| Compound | Theory | Remark | Hole barrier [eV] |
|---|---|---|---|
| amorphous SiO₂/RuSn interface | r²SCAN with HSE06 band edges | a learned potential made the glass; doubtful | 4.87 |